Computed values

crystal	space group	system	theory	result	lab value
GdCoC₄	Cmmm	-	r²SCAN	formation energy 0.08 eV per atom	-
SnGeSi₄	I4̄m2	+1.5% equibiaxial strain in (001)	GFN1-xTB (tight binding)	energy relative to the unstrained cell 3.260 meV/atom; mean in-plane stress, positive in tension 1.439 GPa	-
TiO₂	-	thin film exposing the (100) face, around 12 Å in thickness	PBE	computed smallest direct gap 2.044 eV	-
YScTa₂O₈	P2	uniaxially strained by +0.8% along [010]	mBJ	computed band gap 5.33 eV	-
Li₂FeIO₆	R3̄	-	PET-OMat, quasi-harmonic to first order, on a structure that the potential relaxed and DFT didn't	mean linear thermal expansion at 300 K by a learned potential 13.0 10⁻⁶/K; mean Grüneisen parameter at 300 K by a learned potential 1.45; thermal pressure coefficient at 300 K by a learned potential 4.40 MPa/K; thermal expansion along a at 300 K by a learned potential 30.0 10⁻⁶/K; thermal expansion along b at 300 K by a learned potential 30.0 10⁻⁶/K; thermal expansion along c at 300 K by a learned potential -21.1 10⁻⁶/K	-
RbCuCl₃	P4/mbm	-	r²SCAN	largest atomic moment 0.43 μB; magnetisation 0.00 T; lead of parallel spins over the best other order -49 meV per magnetic atom	-
LiMg₂Sn	I4/mmm	-	r²SCAN	computed band gap 0.00 eV	-
LuAu₂	I4/mmm	in the ScAu₂ lattice	CHGNet 0.3.0 (machine-learned potential)	shear modulus (Hill average) 22.98 GPa; Young's modulus (Hill average) 65.62 GPa; elastic constant C11 147.9 GPa; elastic constant C12 138.2 GPa; elastic constant C13 147.0 GPa; elastic constant C33 270.4 GPa	-
Lu₂ReO₄F₅	C2/c	-	HSE06	computed least direct gap 5.56 eV	-
ordered Sc₀.₅Al₀.₅N	P3m1	-	PBEsol	lowest optical phonon at the zone centre (negative if imaginary) 114.0 cm⁻¹; mean lattice thermal conductivity at 300 K 58.89 W/(m K); lattice thermal conductivity across the c axis at 300 K 70.25 W/(m K); lattice thermal conductivity along the c axis at 300 K 36.16 W/(m K); mean lattice thermal conductivity at 300 K with a single isotope of each element 58.92 W/(m K)	-
cubic CaF₂	-	-	GLLB-SC	mean electron effective mass 0.62 electron masses	-
Hf₃AlN	Cmcm	-	r²SCAN+rVV10	density 11.61 g/cm³; energy above competing phases -33 meV/atom; cohesive energy 6.80 eV/atom; states at Fermi level 0.46 per eV per atom	Hf3AlN (phase not stated): density 11.2 g/cm³ (ceramic)